Computed values

We ran LDA on CdHgSeTe [R3m] (+3% biaxial strain in the (0001) plane) (remark: without LO-TO splitting) and found that its highest phonon wavenumber at q = 0 (without LO–TO splitting) is 172 1/cm.
We ran r2SCAN+rVV10 on Rb2SnSbH [P21/m, monoclinic] (T = 300 K) and found that its 3rd-order/2nd-order force ratio in percent for thermal displacements with classical statistics is 25 and its coherences' conductivity κC as a percentage of total lattice thermal conductivity is 11.
We ran r2SCAN shifted to the HSE06 gap on Li7H5O [Cmcm, orthorhombic] and found that its n (E ∥ a, λ = 589 nm) is 1.86, its refractive index for 589 nm light polarised parallel to the b-axis is 1.88 and its n (E ∥ c, λ = 589 nm) is 1.87.
When Co2O(PO4) [C2/c] is calculated with r2SCAN+U, the E(VB) − E(VB−1) in the spin channel of the valence-band maximum is 0.13 eV.